Computed values

Crystal; Space group; System; measured; Method; Remark; Result
ordered Ba0.4Sr0.4Ca0.2TiO3; Pm; -; -; r²SCAN, harmonic, at constant volume; -; CV(298 K) from r2SCAN harmonic phonons 99.5 J/(mol K)
B4CuPd12; Im-3; -; -; r2SCAN; -; "E_above_hull 68 meV/atom; cohesive energy Ec 4.77 eV/atom; density of states at the Fermi level 0.42 per eV per atom; band value of the electronic specific heat coefficient 17.0 mJ/(mol K²); density 9.91 g cm⁻³"
Ag2Au4CaGe; R-3m; -; -; r2SCAN; -; "E_above_hull 140 meV/atom; cohesive energy Ec 3.38 eV/atom; density of states at the Fermi level 0.24 per eV per atom; band value of the electronic specific heat coefficient 4.56 mJ/(mol K²); density 12.28 g cm⁻³; SOC-corrected formation energy -0.202 eV/atom"
As2CaO6; P-31m; -; -; r²SCAN, harmonic, at constant volume; -; CV(298 K) from r2SCAN harmonic phonons 154.8 J/(mol K)
Mg2Fe3Sb; R-3m; -; -; r2SCAN; -; "E_above_hull 284 meV/atom; cohesive energy Ec 3.26 eV/atom; density of states at the Fermi level 0.71 per eV per atom; band value of the electronic specific heat coefficient 10.02 mJ/(mol K²); density 5.75 g cm⁻³; SOC-corrected formation energy 0.070 eV/atom"
zincblende magnesium selenide (MgSe); -; -; MgSe (rock salt, Fm-3m): heat capacity = 47.98 J/(mol K) (298 K), standard entropy = 62.76 J/(mol K) (298 K); LDA; -; "isotropically averaged linear thermal expansion coefficient (TEC) at 300 K 4.048 ×10⁻⁶ K⁻¹; overall Grueneisen parameter (T = 300 K) 0.414; Cp at 300 K 45.84 J/(mol K); entropy (298.15 K) 65.54 J/(mol K)"
RbAc2IrO6(O2); P2/m; -; -; r2SCAN; -; "E_above_hull 70 meV/atom; cohesive energy Ec 5.16 eV/atom; density of states at the Fermi level 0.32 per eV per atom; band value of the electronic specific heat coefficient 8.9 mJ/(mol K²); density 8.04 g cm⁻³; SOC-corrected formation energy -2.030 eV/atom"
PtScZn11; C2/m; -; -; r2SCAN; -; "E_above_hull 25 meV/atom; cohesive energy Ec 2.26 eV/atom; density of states at the Fermi level 0.34 per eV per atom; band value of the electronic specific heat coefficient 10.4 mJ/(mol K²); density 8.23 g cm⁻³; SOC-corrected formation energy -0.263 eV/atom"
chromium monosilicide (CrSi); P2_12_12_1; -; -; PBEsol+DMFT; -; γ 9.310 mJ/(mol K²)
Mo2CuAl; I4/mmm; -; -; PBEsol+DMFT; -; γ 5.576 mJ/(mol K²)
NiSbSe4; C2/m; at 1 GPa; -; PBEsol+DMFT; -; γ 11.646 mJ/(mol K²)
ordered TiS0.5Se0.5Te; P3m1; -; -; PBEsol+DMFT; -; γ 3.555 mJ/(mol K²)
monoclinic CuF2; P21/c; -; heat capacity = 65.55 J/(mol K) (298 K); r2SCAN; -; "Cv(50 K) 12.3 J/(mol K); Cv(100 K) 31.5 J/(mol K); Cv(200 K) 54.0 J/(mol K); Cv(298 K) 63.6 J/(mol K); Cv(600 K) 71.7 J/(mol K); Cv(1000 K) 73.5 J/(mol K)"
La2Si3; P-1; -; -; r2SCAN; -; "E_above_hull 58 meV/atom; cohesive energy Ec 5.08 eV/atom; density of states at the Fermi level 0.46 per eV per atom; band value of the electronic specific heat coefficient 5.40 mJ/(mol K²); density 4.98 g cm⁻³"
erbium monosilicate (Er2SiO5); P2_1/c; -; -; r2SCAN; -; "entropy of lattice vibrations at 50 K 11.2 J/(mol K); entropy of lattice vibrations at 100 K 40.0 J/(mol K); entropy of lattice vibrations at 200 K 100.8 J/(mol K); entropy of lattice vibrations at 298 K 152.0 J/(mol K); entropy of lattice vibrations at 600 K 267.2 J/(mol K); entropy of lattice vibrations at 1000 K 362.4 J/(mol K)"
Pd3S5Se; R3; -1% (0001) biaxial strain; -; PBEsol+DMFT; -; γ 7.407 mJ/(mol K²)
NbIrCuAl; P4/nmm; -; -; PBEsol+DMFT; -; γ 5.212 mJ/(mol K²)
BaPd3Si5; R3m; -; -; PET-MAD, harmonic, at constant volume, on a structure that the potential relaxed and DFT didn't; -; harmonic vibrational heat capacity at T = 298 K using a machine-learning force field (MLFF) 202.5 J/(mol K)
Y3Cu3Sb4; I-43d; -; -; r2SCAN; -; "Cv(50 K) 93 J/(mol K); Cv(100 K) 184 J/(mol K); Cv(200 K) 230 J/(mol K); Cv(298 K) 240 J/(mol K); Cv(600 K) 247 J/(mol K); Cv(1000 K) 249 J/(mol K)"
monoclinic KYW (KYW2O8); -; -; -; r2SCAN; -; "entropy of lattice vibrations at 50 K 19 J/(mol K); entropy of lattice vibrations at 100 K 68 J/(mol K); entropy of lattice vibrations at 200 K 168 J/(mol K); entropy of lattice vibrations at 298 K 250 J/(mol K); entropy of lattice vibrations at 600 K 427 J/(mol K); entropy of lattice vibrations at 1000 K 571 J/(mol K)"
CsLi2BS3; Pnma; -; -; r²SCAN+rVV10, harmonic; -; "phonon ω_max (r2SCAN+vdW) 902 cm^-1; S_vib(298 K, r2SCAN+vdW) 197.4 J/(mol K); r2SCAN+vdW most imaginary phonon frequency (negative, or 0 if there are no imaginary modes) 0 cm^-1"
amorphous SiSrOxNy (Si:Sr = 85:15, O:N = 48:52); -; -; -; r²SCAN+rVV10; a learned potential made the glass; "vibrational entropy at 300 K 1.62 k_B per atom; E_ZPE 102 meV/atom"
GaPd2Zr; Fm-3m; -; -; PBEsol+DMFT; -; γ 6.388 mJ/(mol K²)
CaGeO8P2; C2/c; -; -; r2SCAN; -; "entropy of lattice vibrations at 50 K 7 J/(mol K); entropy of lattice vibrations at 100 K 37 J/(mol K); entropy of lattice vibrations at 200 K 110 J/(mol K); entropy of lattice vibrations at 298 K 178 J/(mol K); entropy of lattice vibrations at 600 K 336 J/(mol K); entropy of lattice vibrations at 1000 K 475 J/(mol K)"